Simulation summary

We ran DFT-PBE on TlBiS2 (Fd-3m) and found that its mass per unit volume is 7.19 g/cm^3, its energy above the convex hull of competing phases is 16 meV atom⁻¹ and its E_coh per atom is 3.07 eV atom⁻¹.